{"formula": "intermetallic Nb8Re", "sg": "#139", "xc": "PBEsol+DMFT", "Sommerfeld constant [mJ/(mol K²)]": 27.810}
{"formula": "holmium manganese phosphide Ho2Mn12P7", "sg": "#174", "xc": "r2SCAN", "energy above the convex hull [meV/atom]": 0.0, "density of states at the Fermi energy [per eV per atom]": 0.54, "γ_band [mJ/(mol K²)]": 26.7, "theoretical density [g cm⁻³]": 6.81, "net non-4f magnetic moment [μB per formula unit]": 0.00}
{"formula": "mercury molybdenum sulfide HgMo6S8", "sg": "#148", "xc": "r2SCAN", "energy above the convex hull [meV/atom]": 37, "cohesive energy [eV/atom]": 4.60, "density of states at the Fermi energy [per eV per atom]": 0.55, "γ_band [mJ/(mol K²)]": 19.4, "theoretical density [g cm⁻³]": 6.11, "formation energy E_f calculated with spin–orbit coupling (SOC) [eV/atom]": -0.744}
{"formula": "niobium chromium gallium carbide Nb4Cr2Ga3C3", "sg": "#15", "xc": "r2SCAN", "cohesive energy [eV/atom]": 5.76, "density of states at the Fermi energy [per eV per atom]": 0.31, "γ_band [mJ/(mol K²)]": 8.6, "theoretical density [g cm⁻³]": 7.35}
{"formula": "titanium nitride Ti4N3", "sg": "#166", "xc": "r2SCAN", "lattice vibrational entropy at 50 K [J/(mol K)]": 2.1, "lattice vibrational entropy at 100 K [J/(mol K)]": 15.4, "lattice vibrational entropy at 200 K [J/(mol K)]": 62.3, "lattice vibrational entropy at 298 K [J/(mol K)]": 108.5, "lattice vibrational entropy at 600 K [J/(mol K)]": 212.1, "lattice vibrational entropy at 1000 K [J/(mol K)]": 296.8}
{"formula": "ordered Hf0.5Zr2.5In2", "sg": "#123", "xc": "r2SCAN", "energy above the convex hull [meV/atom]": 23, "cohesive energy [eV/atom]": 4.79, "density of states at the Fermi energy [per eV per atom]": 0.70, "γ_band [mJ/(mol K²)]": 8.25, "theoretical density [g cm⁻³]": 8.16, "formation energy E_f calculated with spin–orbit coupling (SOC) [eV/atom]": -0.351}
{"formula": "intermetallic LaAu4Zn6", "sg": "#187", "xc": "r2SCAN", "energy above the convex hull [meV/atom]": 10, "cohesive energy [eV/atom]": 2.83, "density of states at the Fermi energy [per eV per atom]": 0.41, "γ_band [mJ/(mol K²)]": 10.7, "theoretical density [g cm⁻³]": 11.07, "formation energy E_f calculated with spin–orbit coupling (SOC) [eV/atom]": -0.445}
{"formula": "nickel gallium selenide Ni2GaSe3", "sg": "#9", "xc": "r2SCAN", "energy above the convex hull [meV/atom]": 86, "cohesive energy [eV/atom]": 3.69, "density of states at the Fermi energy [per eV per atom]": 0.11, "γ_band [mJ/(mol K²)]": 1.56, "theoretical density [g cm⁻³]": 5.63}
{"formula": "intermetallic Hf2RuPd", "sg": "#123", "xc": "r2SCAN", "energy above the convex hull [meV/atom]": 61, "cohesive energy [eV/atom]": 6.49, "density of states at the Fermi energy [per eV per atom]": 0.66, "γ_band [mJ/(mol K²)]": 6.20, "theoretical density [g cm⁻³]": 13.41, "formation energy E_f calculated with spin–orbit coupling (SOC) [eV/atom]": -0.719}
{"formula": "copper germanide Cu6Ge5", "sg": "#15", "xc": "r2SCAN", "energy above the convex hull [meV/atom]": 107, "cohesive energy [eV/atom]": 3.78, "density of states at the Fermi energy [per eV per atom]": 0.33, "γ_band [mJ/(mol K²)]": 8.7, "theoretical density [g cm⁻³]": 7.61}
{"formula": "bismuth magnesium nickel oxide BiMgNi2O6", "sg": "#146", "xc": "r²SCAN+U", "energy above the convex hull [meV/atom]": 31, "density of states at the Fermi energy [per eV per atom]": 0.20, "γ_band [mJ/(mol K²)]": 4.6, "theoretical density [g cm⁻³]": 6.90, "formation energy E_f calculated with spin–orbit coupling (SOC) [eV/atom]": -1.402}
{"formula": "amorphous hafnium aluminum oxynitride (Al/(Hf+Al) = 0.41, N/(N+O) = 0.49)", "xc": "r²SCAN+rVV10", "remark": "a learned potential made the glass", "vibrational entropy at 300 K [k_B per atom]": 2.13, "ZPE [meV/atom]": 76.9}
{"formula": "BaPt(AsO4)2", "sg": "#12", "xc": "r2SCAN", "constant-volume heat capacity at 50 K [J/(mol K)]": 46, "constant-volume heat capacity at 100 K [J/(mol K)]": 101, "constant-volume heat capacity at 200 K [J/(mol K)]": 174, "constant-volume heat capacity at 298 K [J/(mol K)]": 217, "constant-volume heat capacity at 600 K [J/(mol K)]": 271, "constant-volume heat capacity at 1000 K [J/(mol K)]": 288}
{"formula": "LaLu2Co2B2O3", "sg": "#139", "xc": "PBEsol+DMFT", "Sommerfeld constant [mJ/(mol K²)]": 6.61}
{"formula": "SrPd3Tl2", "sg": "P6/mmm", "xc": "r2SCAN", "energy above the convex hull [meV/atom]": 23, "cohesive energy [eV/atom]": 3.51, "density of states at the Fermi energy [per eV per atom]": 0.24, "γ_band [mJ/(mol K²)]": 3.36, "theoretical density [g cm⁻³]": 10.3, "formation energy E_f calculated with spin–orbit coupling (SOC) [eV/atom]": -0.483}
{"formula": "nickel antimonide Ni3Sb2", "sg": "#72", "xc": "PBEsol+DMFT", "Sommerfeld constant [mJ/(mol K²)]": 6.785}